Calculated properties

Zn<sub>5</sub>PdSr<sub>6</sub> [Cmmm]; DFT-r2SCAN; ρλ along the worst axis 20.0 ×10⁻¹⁶ Ω m²
ScZrIn2 [Pmmm]; DFT-r2SCAN; ρλ along the worst axis 39.6 ×10⁻¹⁶ Ω m²
CaLa4Pt4 [I4/m]; DFT-r2SCAN; ρλ along the worst axis 26.7 ×10⁻¹⁶ Ω m²
AlInAg<sub>14</sub> [Amm2]; DFT-r2SCAN; ρλ along the worst axis 12.8 ×10⁻¹⁶ Ω m²
La12Ir5Pt2 [C2/m]; DFT-r2SCAN; ρλ along the worst axis 44.8 ×10⁻¹⁶ Ω m²
PtNiCo [Imm2]; DFT-r2SCAN; ρλ along the worst axis 11.9 ×10⁻¹⁶ Ω m²; spin polarization of the current 47 %
Ni3PdAl4 [P4/mmm]; DFT-r2SCAN; ρλ along the worst axis 8.74 ×10⁻¹⁶ Ω m²
InZnRh<sub>4</sub>Sc<sub>2</sub> [R-3m]; DFT-r2SCAN; ρλ along the worst axis 17.6 ×10⁻¹⁶ Ω m²
Cr<sub>3</sub>B<sub>4</sub> [Immm]; DFT-r2SCAN; ρλ along the worst axis 23.7 ×10⁻¹⁶ Ω m²
Mn<sub>3</sub>Sr<sub>4</sub>Ge<sub>3</sub>O<sub>15</sub> [P6<sub>3</sub>/m]; r2SCAN+U; ρλ along the worst axis 158 ×10⁻¹⁶ Ω m²; spin polarization of the current 100 %
Pt<sub>2</sub>Rh<sub>8</sub>Cr [C2/m]; DFT-r2SCAN; ρλ along the worst axis 7.47 ×10⁻¹⁶ Ω m²; spin polarization of the current 41 %
ZnFe<sub>5</sub>Ta<sub>4</sub> [P4/mmm]; DFT-r2SCAN; ρλ along the worst axis 199 ×10⁻¹⁶ Ω m²